formula  symmetry  system  experiment  functional  remark  result
gray tin (Sn)  -  -  cohesive energy 3.14 eV per atom (α, 0 K)  the RPA on formation and cohesion (on r2SCAN's orbitals)  -  E_coh (RPA) 3.34 eV/atom
Mg4GeSi  #166  -  -  r2SCAN meta-GGA  -  r²SCAN fraction of the positive part of CTE(300 K) compensated by modes with γi < 0 0.00 %; orientationally averaged coefficient of linear thermal expansion αL at room temperature from fully quasiharmonic r²SCAN calculations 15.4 ×10⁻⁶ K⁻¹; r2SCAN linear thermal expansion coefficient (LTEC) along the direction of maximum expansion at room temperature 14.5 ×10⁻⁶ K⁻¹; minimum principal CTE α_min at room temperature (r2SCAN) 14.5 ×10⁻⁶ K⁻¹; lowest axial thermal expansivity at room temperature from DFT with the r2SCAN functional 14.5 ×10⁻⁶ K⁻¹
TiIrZnAl  F-43m  holes  -  HSE06+SOC  -  maximum S²σ/τ at room temperature for abs(S) ≥ 100 μV/K 20 ×10¹⁰ W/(m K² s)
Mo5Rh6Pd  #71  -  -  r2SCAN meta-GGA  -  ΔHf -0.15 eV/atom
TiCuZnIn  #47  -  -  r2SCAN meta-GGA  -  n(In 5s) per atom summed over filled states 1.4; mean energy of the filled indium 5s states measured from the Fermi level -6.18 eV; n(In 5p) per atom summed over filled states 2.8; mean energy of the filled indium 5p states measured from the Fermi level -3.37 eV
Cu2ZnGeTe3S  Cm  -  -  r2SCAN+SOC  The undoped crystal's own electrons and holes change the coefficient by 10 μV/K or more up to 10¹⁹ per cm³ at 300 K, up to 10²⁰ at 600 K and up to 10²⁰ at 900 K, and the second set's often at heavier doping and lower temperature too. Those values, of which some even have their sign reversed, hang on the overlap, and on giving electrons and holes the same relaxation time. r2SCAN can close a real gap. HSE06 gives these bands a gap of 0.41 eV  largest principal value of the undoped σ/τ tensor at room temperature 2.9 ×10¹⁸ per Ω m s; largest principal value of the undoped σ/τ tensor at 600 K 5.1 ×10¹⁸ per Ω m s; largest principal value of the undoped σ/τ tensor at 900 K 8.7 ×10¹⁸ per Ω m s; undoped electrical conductivity normalised by relaxation time τ (second principal axis, 300 K) 1.5 ×10¹⁸ per Ω m s; undoped electrical conductivity normalised by relaxation time τ (second principal axis, 600 K) 3.0 ×10¹⁸ per Ω m s; undoped electrical conductivity normalised by relaxation time τ (second principal axis, 900 K) 5.2 ×10¹⁸ per Ω m s
Y3Ru2Ga  P4/mmm  -  -  r2SCAN meta-GGA  -  unscreened plasma energy of the conduction electrons 5.29 eV; unscreened plasma energy (minimum over polarisation directions) 4.34 eV; lowest-energy plasmon 12.78 eV; LSPR quality factor −ε′/ε″ (λ = 633 nm) 0.16; fraction of incident sunlight absorbed by an opaque specimen 44 %; T_lum (film thickness 10 nm) 33 %
YScIr  #189  (10-10) face, thickness t = 18.3 Å  -  r2SCAN meta-GGA  -  density of states within about 0.2 eV of the Fermi energy 1.055 states/eV per atom
NaPbSb  #129  -  -  PET-OMat-S (machine-learned potential)  -  ΔHf -0.17 eV/atom
Mo2(PO4)(P2O7)  #5  -  -  HSE06 hybrid DFT  -  maximum absolute local magnetic moment on Mo (atomic-sphere integration) 1.64 μB
Cu3Pt3S8  #166  -  -  r2SCAN meta-GGA  -  Fermi-level DOS projected onto Cu 3d orbitals (per eV per Cu atom) 0.39; Fermi-level DOS projected onto Pt 5d orbitals (per eV per Pt atom) 0.038; Fermi-level DOS projected onto S 3p orbitals (per eV per S atom) 0.18
LuVO4  #63  electrons  -  HSE06+SOC  -  max. power factor/τ (T = 300 K) 4.8 ×10¹⁰ W/(m K² s); max. power factor/τ (T = 600 K) 12 ×10¹⁰ W/(m K² s); max. power factor/τ (T = 900 K) 19 ×10¹⁰ W/(m K² s)
Mg6In2Sn  P42/mnm  -  -  r2SCAN meta-GGA  -  Vzz at the In nucleus 2.88 ×10²¹ V/m²; In quadrupolar asymmetry parameter ηQ 0.15; magnitude of CQ(In) 53.8 MHz; max. NQR freq. (In) 8.96 MHz; Vzz at the Sn nucleus -10.8 ×10²¹ V/m²; Sn quadrupolar asymmetry parameter ηQ 0.52
Ca2WO5  #5  electrons  -  r2SCAN+SOC  -  thermoelectric power at room temperature and a carrier density of 1e+18 cm⁻³ -653 uV/K; thermoelectric power at room temperature and a carrier density of 1e+19 cm⁻³ -456 uV/K; thermoelectric power at room temperature and a carrier density of 1e+20 cm⁻³ -265 uV/K; thermoelectric power at room temperature and a carrier density of 1e+21 cm⁻³ -107 uV/K
Ag3AuIn8  #87  -  -  r2SCAN meta-GGA  doubtful  density of states within about 0.4 eV of the Fermi energy 0.343 states/eV per atom
Co3Pt5  #65  copper interstitial defect  -  r2SCAN meta-GGA  with one Co atom pushed out of its site  effective volume of one added copper atom 12.9 Å³